| compound | space group | case | method | mean lattice thermal conductivity at 300 K by the Boltzmann equation in a learned potential [W/(m K)] | lattice thermal conductivity in its best direction at 300 K by the Boltzmann equation in a learned potential [W/(m K)] | lattice thermal conductivity in its worst direction at 300 K by the Boltzmann equation in a learned potential [W/(m K)] | ratio of the best direction's lattice thermal conductivity to the worst's at 300 K by the Boltzmann equation in a learned potential | mean lattice thermal conductivity with one isotope of each element at 300 K by the Boltzmann equation in a learned potential [W/(m K)] | mean width of the phonons, as a share of their frequency, at 300 K by the Boltzmann equation in a learned potential [%] |
|---|---|---|---|---|---|---|---|---|---|
| Ag2ZnSnTe4 | I-4 | temperature: 300 | Boltzmann equation in PET-MAD, on a structure that the potential relaxed and DFT didn't | 1.88 | 1.91 | 1.86 | 1.03 | 1.89 | 3.16 |